{"compound": "YCoAl", "space_group": "Pnma", "method": "r²SCAN", "volume of the conventional unit cell (12 atoms) [Å³]": 220.7}